Crystal  Symmetry  System  Theory  Result
WO$_3$  P2$_1$2$_1$2$_1$, orthorhombic  holes  HSE06 + spin-orbit coupling  Seebeck coefficient (1e+18 cm⁻³ doping, 600 K) 794 μV/K; Seebeck coefficient (1e+19 cm⁻³ doping, 600 K) 596 μV/K; Seebeck coefficient (1e+20 cm⁻³ doping, 600 K) 398 μV/K; Seebeck coefficient (1e+21 cm⁻³ doping, 600 K) 209 μV/K
RbCr$_4$TiSe$_8$  C2/m, monoclinic  -  r²SCAN  DOS(E$_F$) 0.15 per eV per atom